Within r²SCAN with HSE06 band edges, Li on Mg's site in Mg2GeSiN4 (space group Pmn21) (remark: further charges may be stable) is found to have a zero phonon line (electron capture at charge 0) of 2.84 eV, a relaxation energy (electron capture at charge 0) of 0.59 eV, a mean phonon energy (electron capture at charge 0) of 75 meV, a lower bound on the Huang Rhys factor (electron capture at charge 0) of 7.9, a classical barrier to nonradiative capture (electron capture at charge 0) of 2.15 eV and an emission peak if radiative (electron capture at charge 0) of 2.25 eV. Within TM, a neutral Ga antisite on the Ti site (GaTi) in Ga$_{2}$O$_{7}$Ti$_{2}$ (space group P2$_{1}$/c, No. 14) (44-atom supercell) is found to have a net spin moment of the cell of 0.936 μB and a largest spin moment on one atom of 0.393 μB. Within SevenNet-0 (machine-learned potential), NaLaTi2O6 (space group P4/mmm) (at 10 GPa) is found to have a volume of 11 Å³/atom. Within r²SCAN+rVV10, VTe5 (space group Cmcm) is found to have a density of 6.03 g/cm³.